First-principles data

| compound | symmetry | method | volume of the conventional unit cell [Å³] | number of atoms in the cell | volume per atom [Å³] |
|---|---|---|---|---|---|
| PbFe2I6 | C2/m | r2SCAN+rVV10 | 641.3 | 18 | 35.63 |